Calculated properties

Calculations on Be₄Te₃O (P-43m) with PET-OMat-S (machine-learned potential) yield a unit cell volume of 142.0 Å³, a number of formula units Z of 1 and a volume per atom of 17.76 Å³.

With DFT (r2SCAN), we obtain for Sr₄TiSnO₈ (C2/m) a unit cell volume of 397.4 Å³, a number of formula units Z of 2 and a volume per atom of 14.19 Å³.

With SevenNet-l3i5 (machine-learned potential), we obtain for RuSi (ruthenium monosilicide) (P-6m2) a volume of the conventional unit cell (Z = 1) of 26.84 Å³.

Calculations on Cu₂MnGeS₄ (Pmn2₁) with DFT (r2SCAN) yield a conventional cell volume (Z = 2) of 304.3 Å³.

Calculations on Mg₂Hg₂SSe₃ (P3m1) with DFT (r2SCAN) yield a volume of the unit cell of 216.1 Å³ and a number of atoms in the cell of 8.

With CHGNet 0.3.0 (machine-learned potential), we obtain for NaAgTa₂N₄ (P1) a cell volume of 381.3 Å³, a number of atoms in the cell of 24 and a volume per atom of 15.89 Å³.

Calculations on Pd (palladium) with PET-MAD-S 1.6 (machine-learned potential) yield a conventional cell volume (4 atoms) of 59.56 Å³.

Calculations on TiRhPtIn (I-4m2) with r2SCAN+SOC yield a cell volume (8 atoms) of 126.7 Å³.

Calculations on InGaAl₂P₂Sb₂ (P2) with DFT (LDA) yield a unit-cell volume of 199.9 Å³ and a number of atoms in the cell of 8.

Calculations on In₃AlGaP₅ (Pm) with SevenNet-l3i5 (machine-learned potential) yield a volume of the unit cell (20 atoms) of 482.7 Å³.

With GFN1-xTB (tight binding), we obtain for GeSi5 (C2/m) a unit cell volume of 537.2 Å³ and a number of atoms in the cell of 24.

With GFN1-xTB (tight binding), we obtain for Ga6Al2PAs7 (P3m1) a unit cell volume of 371.5 Å³ and a number of formula units Z of 1.

With DFT (r2SCAN), we obtain for Zr₄Ta (P-1) a unit cell volume of 110.3 Å³ and a number of formula units Z of 1.

Calculations on Cd₂Zn₆S₆TeSe (Pm) with DFT (PBEsol) yield a volume of the unit cell of 352.3 Å³, a number of formula units Z of 1 and a volume per atom of 22.02 Å³.

With PET-OMAD-S (machine-learned potential), we obtain for SrAl₂Si₂O₈ (strontium aluminosilicate) (P-3) a unit-cell volume of 178.2 Å³ and a number of formula units Z of 1.

Calculations on Hf₂TiZrS₈ (P2/m) with PBE+D3(BJ) yield a cell volume of 249.3 Å³, a number of atoms in the cell of 12 and a volume per atom of 20.77 Å³.